Calculated properties

When a substitutional Cr impurity at the In site in InGaZnO4 glass (site-averaged) is calculated with HSE06 (remark: this method missed its lab check; a learned potential made the glass; only 3 of 6 sites gave a value; often inside a band), the vertical level below conduction band (charge +2 to +3) is 3.29 eV.